r²SCAN+D3(BJ)-ATM gives monoclinic Ga2Al3N5 (space group C2/m, No. 12) a unit-cell volume of 172.9 Å³ and a number of formula units Z of 2. PBEsol gives orthorhombic TaRhCu2Ni2 (space group Imm2, No. 44) a unit-cell volume of 145.3 Å³ and a number of atoms in the cell of 12. LDA predicts that berndtite (SnS2) (space group P-3m1, No. 164) has a unit-cell volume (3 atoms) of 64.24 Å³. r2SCAN predicts that tetragonal Nb2Te (space group P4/nmm, No. 129) has a unit-cell volume of 133.5 Å³ and a number of atoms in the cell of 6.